Simulation summary

- LiGaGe (space group F4̄3m): PET-OMAD-S (machine-learned potential) bulk elastic modulus 53 GPa